{"formula": "Sb2SiS6", "sg": "P2/c", "xc": "r2SCAN+rVV10", "total spin moment [μB/formula unit]": 0.00}